First-principles data

formula; symmetry; method; ytterbium 5d density of states at the Fermi energy per eV per ytterbium atom; ytterbium 4f density of states at the Fermi energy per eV per ytterbium atom; ruthenium 4d density of states at the Fermi energy per eV per ruthenium atom; phosphorus 3p density of states at the Fermi energy per eV per phosphorus atom
Yb5Ru19P12; P-62m; r²SCAN; 0.32; 2.81; 0.81; 0.15